First-principles data

crystal & space group & system & functional & remark & result & experiment \\
\hline
MgHg$_{4}$Se$_{2}$Te$_{3}$ & I$\bar{4}$m2 & - & B3LYP & - & calculated band gap 0.51 eV & - \\
Rb3CaMn2F9 & P-3m1 & - & r2SCAN+U & - & largest spin moment within a sphere 4.25 μB & - \\
C$_{9}$H$_{6}$Br$_{2}$Cl$_{2}$N$_{4}$O$_{2}$ & P$\bar{1}$ & - & r2SCAN+rVV10 shifted to the HSE06 gap & - & calculated onset above band gap 0.12 eV; onset of direct absorption at 10 per μm 3.51 eV; direct absorption at 589 nm 3.9 per μm; efficiency of an ideal solar cell 0.5 μm thick by direct absorption 14.6 % & - \\
PbLaAlS$_{4}$ (lead lanthanum aluminum sulfide) & P2$_{1}$/m & using the BaLaAlS$_{4}$ cell parameters & M11 & - & calculated smallest direct gap 7.933 eV & - \\
Na$_{2}$B$_{2}$S$_{5}$ & Pnma & - & r²SCAN & - & rms displacement along one axis at 0 K (Na) 0.087 Å; rms displacement along one axis at 0 K (B) 0.068 Å; rms displacement along one axis at 0 K (S) 0.065 Å & - \\
CoRhCuGe (cobalt rhodium copper germanide) & F$\bar{4}$3m & - & r²SCAN & - & largest spin moment within a sphere 1.45 μB & - \\
KInZrF$_{6}$ (potassium indium zirconium fluoride) & P$\bar{3}$1c & - & HSE06 & - & calculated band gap 4.31 eV & - \\
SiO$_{2}$(100) [P4$_{1}$2$_{1}$2]/Li$_{2}$CN$_{2}$(101) [I4/mmm] heterointerface & - & - & r2SCAN+rVV10 with HSE06 band edges & - & valence offset (film less substrate) -2.53 eV; conduction offset (film less substrate) 0.11 eV & - \\
(010)-oriented monoclinic cesium tin chloride surface & - & terminated by SnCl over Cl, Cl and 2 Cs & r2SCAN+rVV10 & - & outer atoms move out from slab middle (Sn) 0.20 Å; outer atoms move out from slab middle (Cl) 0.14 Å & - \\
Cr/3C-SiC(001) stack & - & - & r2SCAN with HSE06 band edges & this method failed its lab check & electron barrier 0.65 eV; hole barrier 1.57 eV & Cr on SiC: Schottky barrier for electrons 1.2 eV (300 K, n-type, highest reported value) \\
MgAg$_{12}$Al$_{3}$ intermetallic & P4/mmm & - & r²SCAN & - & interband ε2 (0.5 eV) 85; interband ε2 (0.75 eV) 27; interband ε2 (1 eV) 9.6; interband ε2 (1.25 eV) 5.0; interband ε2 (1.5 eV) 4.0; interband ε2 (2 eV) 8.1 & - \\
CdZn3Se2STe & Cm & - & PBEsol & - & lowest optical phonon at the zone centre (negative if imaginary) 51.60 cm⁻¹ & - \\